- CuAlSi2P4 (space group I-4, No. 82): DFT (r2SCAN) calculated energy band gap 1.2 eV